Calculated properties

compound & space group & theory & unit cell volume (18 atoms) [Å³] \\
\hline
F12K3RbV2 & P-4m2, no. 115 & PBE+U & 311.4 \\